First-principles data

We ran HSE on the vacancy-Sr pair (Vac_O–Sr_Hf) in ferroelectric orthorhombic hafnium oxide (remark: the host may rearrange around Sr_Hf–v_O(+2); shallow levels aren't counted) and found that its highest stable charge is 2 e.